{"formula": "Co3Ga2Sb", "sg": "P4/nmm, no. 129", "xc": "r2SCAN", "volume of the conventional unit cell [Å³]": 182.3, "number of formula units Z": 2}
{"formula": "HfZrRh2", "sg": "Cmcm, no. 63", "xc": "r2SCAN", "volume of the conventional unit cell (16 atoms) [Å³]": 285.1}
{"formula": "KCuO2", "sg": "C2/m", "xc": "PET-OMAD-S (machine-learned potential)", "volume of the conventional unit cell [Å³]": 117.0, "number of atoms in the cell": 8}
{"formula": "GaAlTe2Se", "sg": "Cmc21, no. 36", "xc": "HSE06+D3(BJ)", "volume of the conventional unit cell [Å³]": 506.9, "number of formula units Z": 4}
{"formula": "CdHgZn2S4", "sg": "I-42m, no. 121", "xc": "PBEsol", "volume of the conventional unit cell [Å³]": 351.5, "number of atoms in the cell": 16}
{"formula": "Co2Mn3F10", "sg": "C2/m, no. 12", "xc": "r2SCAN+U", "volume of the conventional unit cell [Å³]": 375.3, "number of atoms in the cell": 30, "volume per atom [Å³]": 12.51}
{"formula": "TlPtBiO6", "sg": "P312, no. 149", "xc": "r2SCAN", "volume of the conventional unit cell (Z = 1) [Å³]": 119.2, "volume per atom [Å³]": 13.24}
{"formula": "Heusler Ni2TiGa", "sg": "Fm-3m, no. 225", "xc": "HSE06+D3", "volume of the conventional unit cell (Z = 4) [Å³]": 189.6}
{"formula": "In2Ga2AsSbP2", "sg": "Pm, no. 6", "xc": "PBEsol", "volume of the conventional unit cell [Å³]": 202.7, "number of formula units Z": 1}
{"formula": "AlB2P3", "sg": "P-6m2", "xc": "LDA", "volume of the conventional unit cell [Å³]": 183.5, "number of formula units Z": 2}
{"formula": "rocksalt PbTe", "xc": "PBEsol", "volume of the conventional unit cell [Å³]": 267.5, "number of atoms in the cell": 8}
{"formula": "kesterite Cu2ZnGeS4", "sg": "I-4, no. 82", "xc": "rev-vdW-DF2", "volume of the conventional unit cell (Z = 2) [Å³]": 305.5, "volume per atom [Å³]": 19.09}
{"formula": "Ge3C", "sg": "R3m, no. 160", "xc": "GFN1-xTB (tight binding)", "volume of the conventional unit cell (hexagonal axes) [Å³]": 223.3, "number of atoms in the cell": 12, "volume per atom [Å³]": 18.61}
{"formula": "B20 MnSi", "sg": "P213", "xc": "r2SCAN", "volume of the conventional unit cell [Å³]": 94.64, "number of formula units Z": 4}
{"formula": "ZnO", "sg": "F-43m, no. 216", "xc": "r2SCAN", "volume of the conventional unit cell (8 atoms) [Å³]": 94.44, "volume per atom [Å³]": 11.81}
{"formula": "TiHfC2", "sg": "P4/mmm, no. 123", "xc": "revTPSS", "volume of the conventional unit cell [Å³]": 45.26, "number of formula units Z": 1}